Simulation summary

| Formula | Space group | Functional | Remark | Result | experiment |
|---|---|---|---|---|---|
| LuCo3B2 | #191 | BEEF-vdW | - | compressional wave velocity v_p 6.29 km/s; transverse speed of sound 3.65 km/s; T_D 545 K | Debye temperature 476 K (calorimetric, specific heat) |
| hexagonal gallium(II) sulfide | - | rev-vdW-DF2 | - | compressional wave velocity v_p 4.01 km/s; transverse speed of sound 2.36 km/s; T_D 256 K | Debye temperature 215 K (hexagonal) |
| amorphous silicon boron oxynitride (Si0.91B0.09O0.206N1.166) | - | r²SCAN+rVV10 | a learned potential made the glass | P-wave velocity V_P 9.61 km/s; v_T 5.58 km/s | - |
| Eu2O2(SO4) | C2/c | r2SCAN meta-GGA | - | compressional wave velocity v_p 5.33 km/s; transverse speed of sound 2.72 km/s; T_D 390 K | Debye temperature 360 K (powder, calorimetric, common value for Y, La, Eu compounds, ±50 K) |
| amorphous silicon boron oxynitride (Si0.82B0.18O1.273N0.424) | - | r²SCAN+rVV10 | a learned potential made the glass; the cells have voids | P-wave velocity V_P 7.01 km/s; v_T 4.10 km/s | - |